{"formula": "1T-SnSe2", "sg": "P-3m1", "case": "interstitial H", "xc": "HSE06", "(+1/0) defect level above the top of the valence band [eV]": 1.28, "(+1/0) defect level below the bottom of the conduction band [eV]": 0.02}
{"formula": "Y3ScO6", "sg": "R-3, No. 148", "case": "Zr_{Sc} defect, Wyckoff position 3b at (0, 0, 0.5)", "xc": "r²SCAN with HSE06 band edges", "(−2/−3) defect level above the top of the valence band [eV]": 6.12, "(−2/−3) defect level below the bottom of the conduction band [eV]": 0.10}
{"formula": "zinc aluminate spinel", "sg": "Fd-3m, No. 227", "case": "Mg_{Al} defect", "xc": "r²SCAN with HSE06 band edges", "remark": "further charges may be stable", "(0/−1) defect level above the top of the valence band [eV]": 1.07, "(0/−1) defect level below the bottom of the conduction band [eV]": 4.92}
{"formula": "Bi2O2(TeO3)", "sg": "Aem2, No. 39", "case": "V_{O} defect, Wyckoff position 4a (0, 0, 0.27)", "xc": "DD-RSH-CAM", "remark": "further charges may be stable", "(+2/0) defect level above the top of the valence band [eV]": 2.93, "(+2/0) defect level below the bottom of the conduction band [eV]": 0.85}
{"formula": "magnesium thioaluminate", "sg": "R-3m, No. 166", "case": "Mg_{Al} defect", "xc": "DD-RSH-CAM", "remark": "further charges may be stable", "(+1/0) defect level above the top of the valence band [eV]": 0.43, "(+1/0) defect level below the bottom of the conduction band [eV]": 3.31, "(0/−1) defect level above the top of the valence band [eV]": 0.83, "(0/−1) defect level below the bottom of the conduction band [eV]": 2.92}
{"formula": "hexagonal antiperovskite Ba3SbN", "case": "H_{i} defect", "xc": "DD-RSH-CAM", "(+1/0) defect level above the top of the valence band [eV]": 1.50, "(+1/0) defect level below the bottom of the conduction band [eV]": 0.00}
{"formula": "Ba5Se4S", "sg": "Immm", "case": "S vacancy", "xc": "HSE06", "remark": "further charges may be stable", "(+2/+1) defect level above the top of the valence band [eV]": 1.73, "(+2/+1) defect level below the bottom of the conduction band [eV]": 1.11, "(+1/0) defect level above the top of the valence band [eV]": 2.77, "(+1/0) defect level below the bottom of the conduction band [eV]": 0.06}
{"formula": "SrZr4(PO4)6", "sg": "R-3", "case": "Sr vacancy", "xc": "HSE06", "remark": "further charges may be stable", "(−1/−2) defect level above the top of the valence band [eV]": 1.05, "(−1/−2) defect level below the bottom of the conduction band [eV]": 5.36}
{"formula": "lanthanum monosilicate", "sg": "C2/c, No. 15", "case": "F_{O} defect, 4e (0, 0.25, 0.25)", "xc": "HSE06", "(+1/0) defect level above the top of the valence band [eV]": 5.13, "(+1/0) defect level below the bottom of the conduction band [eV]": 0.44}
{"formula": "stannite CZSiS", "case": "Al_{Zn} defect", "xc": "r²SCAN with HSE06 band edges", "(+1/0) defect level above the top of the valence band [eV]": 2.29, "(+1/0) defect level below the bottom of the conduction band [eV]": 0.25, "(0/−1) defect level above the top of the valence band [eV]": 2.42, "(0/−1) defect level below the bottom of the conduction band [eV]": 0.12}
{"formula": "h-BN", "sg": "P63/mmc", "case": "B on N's site next to C on N's site", "xc": "r²SCAN", "remark": "B_N–C_N(+3) may not be converged", "(+3/+1) defect level above the top of the valence band [eV]": -0.52}
{"formula": "ordered Ga0.5Al0.5F3", "sg": "R-3, No. 148", "case": "Ga_{i} defect", "xc": "r²SCAN with HSE06 band edges", "remark": "further charges may be stable", "(+3/+1) defect level above the top of the valence band [eV]": 4.98, "(+3/+1) defect level below the bottom of the conduction band [eV]": 3.95}
{"formula": "tetragonal bismuth(III) oxychloride", "sg": "P4/nmm, No. 129", "case": "F_{O} defect", "xc": "HSE06", "(+1/0) defect level above the top of the valence band [eV]": 3.58, "(+1/0) defect level below the bottom of the conduction band [eV]": 0.00}
{"formula": "Cd2OSe", "sg": "I-42d, No. 122", "case": "O_{i} defect", "xc": "HSE06", "remark": "further charges may be stable", "(+2/0) defect level above the top of the valence band [eV]": 0.25, "(+2/0) defect level below the bottom of the conduction band [eV]": 0.58}
{"formula": "Tm4O4(BO3)Cl", "sg": "P21/c", "case": "interstitial Cl", "xc": "HSE06", "remark": "4f levels left out", "(+1/0) defect level above the top of the valence band [eV]": 1.72, "(+1/0) defect level below the bottom of the conduction band [eV]": 4.82}
{"formula": "MgSnN2", "sg": "Pna21", "case": "Al on Mg's site", "xc": "HSE06", "(+1/0) defect level above the top of the valence band [eV]": 2.24, "(+1/0) defect level below the bottom of the conduction band [eV]": 0.03}